Simulation summary

At the WC level, Sc5Ag4Sn [P4/mmm] (remark: doubtful: the average over energy may be far from the value at the Fermi level itself, and can even change the other way) shows a N(E) within ~0.2 eV of EF of 0.924 states/eV per atom.